Crystal & Space group & Functional & Remark & Result \\
\hline
Fe2 P12 Zr1 & C2/c & r²SCAN+rVV10 & - & unit cell volume 922.2 Å³; number of formula units Z 4; volume per atom 15.37 Å³ \\
Fe2Au4Pd3 & C2/m & HSE03 & - & unit cell volume (18 atoms) 288.4 Å³ \\
In4GaP5 & I-4m2 & PET-OMAD-S (machine-learned potential) & - & unit cell volume (20 atoms) 485.9 Å³; volume per atom 24.29 Å³ \\
Cl4 Cu2 Zn1 & I$\bar{4}$2m & SCAN+rVV10 & - & unit cell volume 290.9 Å³; number of formula units Z 2 \\
Y2PdGe6 & Amm2 & SevenNet-l3i5 (machine-learned potential) & - & unit cell volume 367.8 Å³; number of atoms in the cell 18 \\
As1 Cu1 P1 Th1 & P4/nmm & r2SCAN meta-GGA & - & unit cell volume 153.4 Å³; number of formula units Z 2 \\
Ca2 Ga1 Sn1 & Amm2 & SevenNet-l3i5 (machine-learned potential) & - & unit cell volume (Z = 2) 230.4 Å³ \\
WReS4 & Cm & rev-vdW-DF2 & - & unit cell volume 213.3 Å³; number of formula units Z 2 \\
Be4 O3 S1 & Imma & r2SCAN meta-GGA & - & unit cell volume (Z = 4) 288.2 Å³ \\
Ca1 F2 H1 K1 & P4/mmm & r2SCAN meta-GGA & - & unit cell volume 86.30 Å³; number of formula units Z 1 \\
Bi2 Ni1 O6 Si1 & R3 & DFT (PBEsol) & - & unit cell volume (hexagonal axes, 30 atoms) 333.9 Å³ \\
Ce1 Sc1 Si1 & I4/mmm & HSE06 hybrid DFT & doubtful & unit cell volume (12 atoms) 298.8 Å³; volume per atom 24.90 Å³ \\
MgBe15Sn16P32 & P-4 & r2SCAN meta-GGA & - & unit cell volume (64 atoms) 1293 Å³; volume per atom 20.20 Å³ \\
In1 Th1 & I4$_1$/amd & DFT (PBEsol) & - & unit cell volume (8 atoms) 220.8 Å³ \\
S2 Se2 Sn1 Ta1 & P$\bar{3}$m1 & r²SCAN+rVV10 & - & unit cell volume 135.8 Å³; number of atoms in the cell 6 \\
Ba4 O11 Sc2 Ti2 & P4/mmm & r2SCAN meta-GGA & - & unit cell volume 268.3 Å³; number of atoms in the cell 19 \\
F4 Mn1 Tl1 & C2/c & r²SCAN+U+rVV10 & - & unit cell volume 351.4 Å³; number of formula units Z 4 \\
La1 Pd1 Rh1 Ti2 & I4mm & HSE06 hybrid DFT & - & unit cell volume (10 atoms) 202.4 Å³ \\
Mo1 Nb6 Pt3 W2 & Immm & SG4 & - & unit cell volume 394.1 Å³; number of formula units Z 2; volume per atom 16.42 Å³ \\
tungsten dioxydibromide & Fmm2 & r²SCAN+rVV10 & - & unit cell volume (20 atoms) 443.8 Å³ \\
Co2ZrSi6 & P-3m1 & PET-OMat-S (machine-learned potential) & - & unit cell volume (9 atoms) 133.1 Å³ \\
aluminum iodate & P6$_3$ & r2SCAN meta-GGA & - & unit cell volume 369.7 Å³; number of atoms in the cell 26 \\
cadmium sulfide & P6$_3$mc & r2SCAN meta-GGA & - & unit cell volume 812.4 Å³; number of atoms in the cell 32 \\
Ag2 Bi1 P1 Sr1 & I4mm & r2SCAN meta-GGA & - & unit cell volume (10 atoms) 242.7 Å³ \\
rutile tungsten dioxide & - & DFT (PBEsol) & - & unit cell volume (6 atoms) 65.40 Å³ \\
Ga2 Po1 Se4 & I4/m & r²SCAN+rVV10 & - & unit cell volume 370.3 Å³; number of atoms in the cell 14; volume per atom 26.45 Å³ \\
Pd2 Pt1 Ru1 Si4 & Pm & BLYP & - & unit cell volume (Z = 1) 127.2 Å³; volume per atom 15.90 Å³ \\
PbGe3O8 & R-3 & DFT (PBEsol) & - & unit cell volume (hexagonal axes, 36 atoms) 350.3 Å³ \\
Ag1 Ti2 V1 & P4$_2$/mmc & optB88-vdW & - & unit cell volume 126.6 Å³; number of formula units Z 2 \\
Au1 Mg8 Rh2 & C2/m & r2SCAN meta-GGA & - & unit cell volume 397.0 Å³; number of formula units Z 2 \\
Ag2 In3 Ir1 & P2/m & SCAN+rVV10 & - & unit cell volume 111.4 Å³; number of formula units Z 1; volume per atom 18.57 Å³ \\
ordered In$_{0.25}$Ga$_{0.75}$As$_{0.5}$Sb$_{0.5}$ & R3m & optB88-vdW & - & unit cell volume (hexagonal axes, 24 atoms) 677.0 Å³; volume per atom 28.21 Å³ \\